Crystal & Space group & Functional & Remark & Photon energy hν at the 1 per micron onset of direct absorption [eV] & Calculated E_onset − Eg [eV] & Photon energy hν at the 10 per micron onset of direct absorption [eV] & 589 nm absorption coefficient due to k-conserving transitions [per μm] & Ideal solar conversion efficiency of a 0.5 micron thick PV cell without phonon-assisted absorption [%] \\
\hline
Sr3Sc(BO3)3 & R-3 & r2SCAN shifted to the HSE06 gap & - & 6.73 & 0.06 & 6.81 & 0.00 & 0.0 \\
CsTl2InCl4 & P2/m & r2SCAN+rVV10 shifted to the HSE06 gap & - & 3.10 & 0.04 & 3.79 & 0.00 & 3.4 \\
Ba2CuMgSb2F14 & P-1 & r2SCAN shifted to the HSE06 gap & - & 6.61 & 2.76 & 7.41 & 0.00 & 0.0 \\
C8H6O2 & P21/c & r2SCAN+rVV10 shifted to the HSE06 gap & - & 4.26 & 0.29 & 4.52 & 0.00 & 0.0 \\
Ba3Sn2VO9 & C2/m & r2SCAN+U shifted to the HSE06 gap & - & 4.16 & 1.28 & 4.38 & 0.00 & 0.5 \\
Na3CmI6 & C2 & r2SCAN+rVV10 shifted to the HSE06 gap & - & 4.38 & 0.29 & 4.58 & 0.00 & 0.0 \\
Na2TlLaBr6 & R3 & r2SCAN shifted to the HSE06 gap+SOC & - & 4.82 & 0.10 & 5.25 & 0.00 & 0.0 \\
Nb2F13 & P-1 & r2SCAN+rVV10 shifted to the HSE06 gap & - & 3.06 & 0.02 & 3.79 & 0.00 & 1.0 \\
Ce2PoO6 & P-3m1 & r2SCAN shifted to the HSE06 gap & - & 2.94 & 0.02 & 3.14 & 0.00 & 5.3 \\
Ba3Mn2Ge4O14 & C2 & r2SCAN+U shifted to the HSE06 gap & - & 3.51 & 0.28 & 4.59 & 0.00 & 1.3 \\
Cs2Li2ZnF6 & R-3m & r2SCAN shifted to the HSE06 gap & - & 8.70 & 0.86 & 9.13 & 0.00 & 0.0 \\
K2Hf3OF12 & R-3m & r2SCAN shifted to the HSE06 gap & - & 8.53 & 0.01 & 8.53 & 0.00 & 0.0 \\
FeTeBr7 & P1 & r2SCAN+U+rVV10 shifted to the HSE06 gap & - & 2.80 & 0.07 & 2.97 & 0.00 & 7.0 \\
norsethite barium magnesium carbonate & R-3m & r2SCAN shifted to the HSE06 gap & - & 7.38 & 1.34 & 8.13 & 0.00 & 0.0 \\
Sr6BiAl(BO3)6 & R-3 & r2SCAN shifted to the HSE06 gap & - & 5.59 & 0.03 & 5.63 & 0.00 & 0.0 \\
Sr3WO6 (tristrontium tungstate) & C2/m & r2SCAN shifted to the HSE06 gap & - & 4.86 & 0.43 & 5.06 & 0.00 & 0.0 \\
Y3VO5(OH)3 & P21/m & r2SCAN+U shifted to the HSE06 gap & - & 3.74 & 0.15 & 6.18 & 0.00 & 0.4 \\
BiNbO4 (bismuth orthoniobate) & C2/c & r2SCAN shifted to the HSE06 gap+SOC & - & 3.55 & 0.08 & 3.65 & 0.00 & 1.0 \\
Co(N2H5)2(SO4)2 & P-1 & r2SCAN+U+rVV10 shifted to the HSE06 gap & - & 5.83 & 0.81 & 5.96 & 0.00 & 0.0 \\
Na2GeOSe2 & Cmc21 & r2SCAN shifted to the HSE06 gap & - & 3.22 & 0.47 & 3.75 & 0.00 & 2.3 \\
ScPaGe2O8 & I-4m2 & r2SCAN shifted to the HSE06 gap & - & 5.14 & 0.03 & 5.22 & 0.00 & 0.0 \\
Na3Tl3PbCl8 & R-3m & r2SCAN+rVV10 shifted to the HSE06 gap & - & 4.67 & 0.86 & 4.82 & 0.00 & 0.0 \\
DyOI & P4/nmm & r2SCAN+rVV10 shifted to the HSE06 gap & 4f levels left out & 5.13 & 0.68 & 5.33 & 0.00 & 0.0 \\
C10H20N2O3 & P1 & r2SCAN+rVV10 shifted to the HSE06 gap & - & 6.56 & 0.03 & 6.66 & 0.00 & 0.0 \\